{"compound": "Ti2RhCu2Ge2Si2", "space_group": "Cmce", "method": "r2SCAN", "volume of the conventional unit cell [Å³]": 514.4, "number of formula units Z": 4}
{"compound": "BaVC", "space_group": "P4/nmm", "method": "r2SCAN", "volume of the conventional unit cell (78 atoms) [Å³]": 2118, "volume per atom [Å³]": 27.16}
{"compound": "YAuS2", "space_group": "R-3m", "method": "rev-vdW-DF2", "volume of the conventional unit cell (hexagonal axes) [Å³]": 316.4, "number of atoms in the cell": 12}
{"compound": "ScAsO4", "space_group": "Cmmm", "method": "PBE", "volume of the conventional unit cell [Å³]": 131.0, "number of formula units Z": 2}
{"compound": "CsPbI3", "space_group": "R-3", "method": "r2SCAN+rVV10", "volume of the conventional unit cell (hexagonal axes) [Å³]": 1496, "number of formula units Z": 6, "volume per atom [Å³]": 49.87}
{"compound": "Y6C3N2", "space_group": "C2/m", "method": "r2SCAN+rVV10", "volume of the conventional unit cell [Å³]": 385.9, "number of atoms in the cell": 22}
{"compound": "PHF2", "space_group": "P212121", "method": "rev-vdW-DF2", "volume of the conventional unit cell [Å³]": 214.1, "number of atoms in the cell": 16}
{"compound": "Al3RuO6", "space_group": "R32", "method": "r2SCAN", "volume of the conventional unit cell (hexagonal axes, Z = 6) [Å³]": 540.6}
{"compound": "ordered Sn0.375Si0.125Ge0.5", "space_group": "P-43m", "method": "GFN1-xTB (tight binding)", "volume of the conventional unit cell [Å³]": 213.3, "number of atoms in the cell": 8}
{"compound": "W2MoSe2Te4", "space_group": "P3m1", "method": "rVV10", "volume of the conventional unit cell (Z = 1) [Å³]": 228.4}
{"compound": "TlPt3O4", "space_group": "Fm-3m", "method": "r2SCAN", "volume of the conventional unit cell [Å³]": 908.8, "number of atoms in the cell": 64, "volume per atom [Å³]": 14.20}
{"compound": "Pb2FeI6", "space_group": "Fm-3m", "method": "PBE", "volume of the conventional unit cell (36 atoms) [Å³]": 1224, "volume per atom [Å³]": 34.00}